NbCsO₃ in #160 by PBEsol -> conventional cell volume (hexagonal axes) 222.0 Å³, number of formula units Z 3
GaIn₃Te₄ in #121 by r2SCAN -> conventional cell volume 514.9 Å³, number of formula units Z 2
GeSi3O8 in C2/m by r2SCAN -> conventional cell volume 195.7 Å³, number of formula units Z 2
BiPd₆Ta in #123 by rev-vdW-DF2 -> conventional cell volume 133.7 Å³, number of formula units Z 1, volume per atom 16.71 Å³
PdPtCa₂ in #225 by r2SCAN+SOC -> conventional cell volume (Z = 4) 335.6 Å³
Co2TiGa in Fm-3m by r2SCAN+rVV10 -> conventional cell volume 195.0 Å³, number of formula units Z 4, volume per atom 12.19 Å³
Au₂Ru₃OsSc₆ in #107 by PET-OMAD-S (machine-learned potential) -> conventional cell volume 402.9 Å³, number of atoms in the cell 24
PbS in R3m by PBE -> conventional cell volume (hexagonal axes, 54 atoms) 2323 Å³
zincblende GaN by PBE -> conventional cell volume (Z = 4) 94.16 Å³, volume per atom 11.77 Å³
InAg in #187 by PBE+D3(BJ) -> conventional cell volume 40.45 Å³, number of atoms in the cell 2
NiBi₇Sb₂₄S₄₈ in #8 by r2SCAN+rVV10 -> conventional cell volume 3957 Å³, number of atoms in the cell 160
MoLaCdTlO₆ in #216 by PBE -> conventional cell volume 571.3 Å³, number of formula units Z 4, volume per atom 14.28 Å³
Pu₃CuLi₄Se₈ in #12 by r2SCAN -> conventional cell volume 735.4 Å³, number of formula units Z 2, volume per atom 22.98 Å³
NiRu₂CoSi₄ in #6 by MACE-MPA-0 (machine-learned potential) -> conventional cell volume 103.1 Å³, number of formula units Z 1
AlYB₂O₆ in #15 by r2SCAN0 -> conventional cell volume (Z = 4) 338.8 Å³
RuGaO₄ in #18 by HSE06 -> conventional cell volume (12 atoms) 121.2 Å³